Simulation summary

According to r²SCAN, NaThON (R-3m, No. 166) has an energy of formation of -2.09 eV/atom.